Computed values

SrCuInS3 in #11, p-type conduction / HSE06 + SOC / Seebeck coefficient at 900 K (doping 1e+18 per cm³) 693 μV/K / Seebeck coefficient at 900 K (doping 1e+19 per cm³) 494 μV/K / Seebeck coefficient at 900 K (doping 1e+20 per cm³) 294 μV/K / Seebeck coefficient at 900 K (doping 1e+21 per cm³) 82 μV/K
Ba2MgAsP in #36, p-type conduction / HSE06 + SOC / Seebeck coefficient at 900 K (doping 1e+18 per cm³) 686 μV/K / Seebeck coefficient at 900 K (doping 1e+19 per cm³) 488 μV/K / Seebeck coefficient at 900 K (doping 1e+20 per cm³) 297 μV/K / Seebeck coefficient at 900 K (doping 1e+21 per cm³) 130 μV/K
Ag2SnTeS2 in #44, electron carriers / HSE06 + SOC / Seebeck coefficient at 900 K (doping 1e+18 per cm³) -417 μV/K / Seebeck coefficient at 900 K (doping 1e+19 per cm³) -237 μV/K / Seebeck coefficient at 900 K (doping 1e+20 per cm³) -135 μV/K
CoAuS2 in R-3m, holes / HSE06 + SOC / Seebeck coefficient at 900 K (doping 1e+18 per cm³) 596 μV/K / Seebeck coefficient at 900 K (doping 1e+19 per cm³) 416 μV/K / Seebeck coefficient at 900 K (doping 1e+20 per cm³) 234 μV/K / Seebeck coefficient at 900 K (doping 1e+21 per cm³) 103 μV/K
NaAlGe in #129, electron carriers / HSE06 + SOC / Seebeck coefficient at 900 K (doping 1e+18 per cm³) 53 μV/K / Seebeck coefficient at 900 K (doping 1e+19 per cm³) 51 μV/K / Seebeck coefficient at 900 K (doping 1e+20 per cm³) 38 μV/K / Seebeck coefficient at 900 K (doping 1e+21 per cm³) -72 μV/K
SrZrSi3O9 in #188, p-type conduction / r2SCAN + SOC / Seebeck coefficient at 900 K (doping 1e+18 per cm³) 797 μV/K / Seebeck coefficient at 900 K (doping 1e+19 per cm³) 599 μV/K / Seebeck coefficient at 900 K (doping 1e+20 per cm³) 400 μV/K / Seebeck coefficient at 900 K (doping 1e+21 per cm³) 201 μV/K
LaBiO4 in #15, electron carriers / HSE06 + SOC / Seebeck coefficient at 900 K (doping 1e+18 per cm³) -539 μV/K / Seebeck coefficient at 900 K (doping 1e+19 per cm³) -342 μV/K / Seebeck coefficient at 900 K (doping 1e+20 per cm³) -162 μV/K
BaHfN2 in #129, electron carriers / r2SCAN + SOC / Seebeck coefficient at 900 K (doping 1e+18 per cm³) -580 μV/K / Seebeck coefficient at 900 K (doping 1e+19 per cm³) -382 μV/K / Seebeck coefficient at 900 K (doping 1e+20 per cm³) -194 μV/K / Seebeck coefficient at 900 K (doping 1e+21 per cm³) -86 μV/K
Cu2GaAlSe4 in #82, p-type conduction / r2SCAN + SOC (remark: The undoped crystal's own electrons and holes change the coefficient by 10 μV/K or more up to 10¹⁸ per cm³ at 900 K, and the second set's often at heavier doping and lower temperature too. Those values hang on the gap, and on giving electrons and holes the same relaxation time. r2SCAN usually makes a gap too narrow. HSE06 gives these bands a gap of 1.73 eV) / Seebeck coefficient at 900 K (doping 1e+18 per cm³) 659 μV/K / Seebeck coefficient at 900 K (doping 1e+19 per cm³) 544 μV/K / Seebeck coefficient at 900 K (doping 1e+20 per cm³) 351 μV/K / Seebeck coefficient at 900 K (doping 1e+21 per cm³) 177 μV/K
NaBaBO3 in #12, p-type conduction / HSE06 + SOC (remark: The holes are so heavy that they may hop rather than move in bands, which the calculation assumes) / Seebeck coefficient at 900 K (doping 1e+18 per cm³) 840 μV/K / Seebeck coefficient at 900 K (doping 1e+19 per cm³) 642 μV/K / Seebeck coefficient at 900 K (doping 1e+20 per cm³) 444 μV/K / Seebeck coefficient at 900 K (doping 1e+21 per cm³) 247 μV/K
ZnBeS2 in #8, p-type conduction / HSE06 + SOC / Seebeck coefficient at 900 K (doping 1e+18 per cm³) 686 μV/K / Seebeck coefficient at 900 K (doping 1e+19 per cm³) 488 μV/K / Seebeck coefficient at 900 K (doping 1e+20 per cm³) 299 μV/K / Seebeck coefficient at 900 K (doping 1e+21 per cm³) 148 μV/K
CdInPSe in #160, electron carriers / HSE06 + SOC / Seebeck coefficient at 900 K (doping 1e+18 per cm³) -343 μV/K / Seebeck coefficient at 900 K (doping 1e+19 per cm³) -164 μV/K